| crystal | space group | theory | modulus of rigidity (G) [GPa] | modulus of elasticity [GPa] |
|---|---|---|---|---|
| IrSb (iridium antimonide) | P63/mmc | DFT (r2SCAN) | 67 | 178 |